According to PET-OMat-S (machine-learned potential), cubic CsHgCl3 (space group Pm-3m) has a unit cell volume (Z = 1) of 157.4 Å³. According to SevenNet-l3i5 (machine-learned potential), tetragonal CaH2GeO4 (space group I-42d, #122) has a unit cell volume (32 atoms) of 337.3 Å³. According to r2SCAN+D3(BJ), triclinic In2SeS (space group P1, #1) has a unit cell volume of 101.6 Å³, a number of atoms in the cell of 4 and a volume per atom of 25.39 Å³. According to rigid-ion Morse (force field), orthorhombic titanium orthosilicate (space group F222, #22) has a unit cell volume (48 atoms) of 782.4 Å³. According to PET-MAD-S 1.6 (machine-learned potential), wurtzite magnesium telluride has a unit cell volume of 135.3 Å³ and a number of atoms in the cell of 4. At the PET-OMat-S (machine-learned potential) level, Hf2Co6C (space group Fm-3m) shows a unit cell volume of 418.2 Å³ and a number of atoms in the cell of 36. According to r2SCAN+D4, orthorhombic LaAsS (space group Pnma, #62) has a unit cell volume of 285.4 Å³ and a number of atoms in the cell of 12. According to r2SCAN+rVV10, BeGe4Te5 (space group P3m1) has a unit cell volume (Z = 1) of 266.3 Å³. According to r2SCAN, orthorhombic Ti3Zr3Hf2Si8 (space group Pmm2, #25) has a unit cell volume of 269.1 Å³, a number of atoms in the cell of 16 and a volume per atom of 16.82 Å³. According to optB88-vdW, NiAs-type scandium monotelluride (space group P63/mmc, #194) has a unit cell volume (4 atoms) of 103.9 Å³. At the HSE06 level, Cd2Zn2SeS3 (space group C2) shows a unit cell volume (16 atoms) of 373.3 Å³. At the MACE-MPA-0+D3(BJ) (machine-learned potential) level, orthorhombic Al8P7As (space group Fmm2, #42) shows a unit cell volume of 1307 Å³ and a number of atoms in the cell of 64.